Calculated properties

According to r2SCAN+rVV10 with HSE06 band edges, AlGaAs2(112) [zincblende (110)]/HoNiSb(110) (remark: 4f levels left out) has a valence band offset ΔEv (positive if lower in HoNiSb) of -0.51 eV and a conduction band offset ΔEc (positive if lower in HoNiSb) of 0.83 eV.

According to r2SCAN meta-GGA, α-hexacelsian (barium aluminum silicate) has an electron Fröhlich coupling constant of 3.56, an electron polaron binding energy Ep of 172 meV, a polaron-renormalized electron effective mass of 1.1 m0, an αh of 11.8 and an effective longitudinal optical phonon frequency of 46 meV.

At the HSE06 hybrid DFT level, FeMg6Ge2 (#189) (-1.5% equibiaxial strain in (11-20)) shows a mean density of states in a window of roughly ±0.2 eV centred on EF of 0.260 states/eV per atom, a spin polarisation of the electronic states near the Fermi level of -21.79 % and a largest atomic spin magnetic moment of 3.124 Bohr magnetons.

According to r2SCAN+rVV10, AgCu2PS4(010) on a SrV2O6(100) substrate has a work of separation per unit area of 0.293 J/m^2, a shortest nearest-neighbor distance across the interface of 1.97 Å and an interfacial dipole energy of -1.01 eV.